Computed values

When v_{Ga}^0 in a sheet of gallium monosulfide (GaS) (36-atom cell) is calculated with DFT (PBE), the distance between the outermost atomic planes is 4.706 Å, the mean outward displacement of first-shell atoms from the defect site is 0.113 Å and the maximum change in position of a host atom is 0.801 Å.